MgNi4CrO7 (C2/m) by HSE06 hybrid DFT => computed direct gap Eg^dir 1.93 eV, density 5.66 g/cm3, decomposition energy ΔEd (compound minus competing phases) 82 meV per atom